Computed values

DFT-r2SCAN run on EuBe(BF4)F3 (R3m) (remark: the magnetic order is undecided) finished: largest site-resolved magnetic moment = 6.84 μB, saturation magnetization = 0.65 T, ferromagnetic stabilization energy relative to the lowest competing magnetic order = 0.0 meV per magnetic atom
r²SCAN+rVV10 run on CsAuTiTeSe2 (Cmcm) (remark: the magnetic order is undecided) finished: largest site-resolved magnetic moment = 0.31 μB, saturation magnetization = 0.00 T, absolute value of the spin polarization at EF = 0.0 %, ferromagnetic stabilization energy relative to the lowest competing magnetic order = -3 meV per magnetic atom
DFT-r2SCAN run on Sr2Ni2O5 (Ima2) (remark: the magnetic order is undecided) finished: largest site-resolved magnetic moment = 1.62 μB, saturation magnetization = 0.15 T, absolute value of the spin polarization at EF = 33 %, ferromagnetic stabilization energy relative to the lowest competing magnetic order = -104 meV per magnetic atom
DFT-PBE run on Cs2MnVBr6 (Fm-3m) finished: largest site-resolved magnetic moment = 4.38 μB, saturation magnetization = 0.00 T, ferromagnetic stabilization energy relative to the lowest competing magnetic order = -1 meV per magnetic atom
DFT-r2SCAN run on Pb2LuOsO6 (P21/c) finished: largest site-resolved magnetic moment = 1.31 μB, saturation magnetization = 0.00 T, ferromagnetic stabilization energy relative to the lowest competing magnetic order = -73 meV per magnetic atom
r²SCAN+rVV10 run on Ba5In2Sn (I4/mcm) finished: largest site-resolved magnetic moment = 0.08 μB, saturation magnetization = 0.06 T, absolute value of the spin polarization at EF = 56 %, ferromagnetic stabilization energy relative to the lowest competing magnetic order = 15 meV per magnetic atom
r²SCAN+U run on Fe5Ti3O12 (P1) (remark: the magnetic order is undecided) finished: largest site-resolved magnetic moment = 3.88 μB, saturation magnetization = 0.22 T, ferromagnetic stabilization energy relative to the lowest competing magnetic order = -42 meV per magnetic atom
DFT-r2SCAN run on FeGaAs2 (I-42d) finished: largest site-resolved magnetic moment = 3.31 μB, saturation magnetization = 0.00 T, ferromagnetic stabilization energy relative to the lowest competing magnetic order = -380 meV per magnetic atom
DFT-r2SCAN run on Mn3Pt (P-4m2) finished: largest site-resolved magnetic moment = 3.86 μB, saturation magnetization = 0.00 T, absolute value of the spin polarization at EF = 0.0 %, ferromagnetic stabilization energy relative to the lowest competing magnetic order = -234 meV per magnetic atom; vs lab value: Mn3Pt (Cu3Au type, Pm-3m): ordered moment 3 μB (for Mn, 77 K, atomically ordered)
DFT-r2SCAN run on Ca2MnCrO6 (P21/c) finished: largest site-resolved magnetic moment = 2.36 μB, saturation magnetization = 0.11 T, ferromagnetic stabilization energy relative to the lowest competing magnetic order = -54.1 meV per magnetic atom
r²SCAN+U run on Li2MnSiO4 (Pm) finished: largest site-resolved magnetic moment = 4.00 μB, saturation magnetization = 0.00 T, ferromagnetic stabilization energy relative to the lowest competing magnetic order = -71.4 meV per magnetic atom
DFT-r2SCAN run on TmMn6Sn6 (P6/mmm) (remark: 4f moments left out) finished: largest site-resolved magnetic moment = 3.62 μB, saturation magnetization = 0.00 T, absolute value of the spin polarization at EF = 0.0 %, ferromagnetic stabilization energy relative to the lowest competing magnetic order = -6 meV per magnetic atom
DFT (LDA) run on Sc2Au (I4/mmm) finished: largest site-resolved magnetic moment = 0.28 μB, saturation magnetization = 0.19 T, absolute value of the spin polarization at EF = 0.0 %, ferromagnetic stabilization energy relative to the lowest competing magnetic order = 7 meV per magnetic atom
DFT-r2SCAN run on HfMoRh2Ge2 (P21/m) finished: largest site-resolved magnetic moment = 0.40 μB, saturation magnetization = 0.05 T, absolute value of the spin polarization at EF = 25 %, ferromagnetic stabilization energy relative to the lowest competing magnetic order = 1 meV per magnetic atom
DFT-r2SCAN run on Mn2Fe2Se5 (P1) finished: largest site-resolved magnetic moment = 4.05 μB, saturation magnetization = 0.00 T, ferromagnetic stabilization energy relative to the lowest competing magnetic order = -451 meV per magnetic atom
DFT-r2SCAN run on V2(PO4)F (I41/amd) finished: largest site-resolved magnetic moment = 2.17 μB, saturation magnetization = 0.00 T, ferromagnetic stabilization energy relative to the lowest competing magnetic order = -245 meV per magnetic atom